Computed values

Crystal & Space group & Method & Refractive index n (HSE06) & HSE06-calculated refractive-index anisotropy Δn \\
\hline
lithium peroxide & #174 & HSE06, on the structure from r²SCAN, of the electrons alone, at long wavelengths & 1.640 & 0.302 \\